Simulation summary

1. As₂Co₂MgO₈ [C2/m, no. 12]: r2SCAN+U unit cell volume 279.5 Å³, number of atoms in the cell 26
2. n = 2 Ruddlesden–Popper O₇Sr₃Ti₂: SevenNet-0+D3(BJ) (machine-learned potential) unit cell volume 311.1 Å³, number of formula units Z 2
3. Ba₂CaSnTe₄ [P2/m, no. 10]: DFT (r2SCAN) unit cell volume 305.4 Å³, number of formula units Z 1
4. rock-salt TeZn: SCAN unit cell volume (Z = 4) 183.4 Å³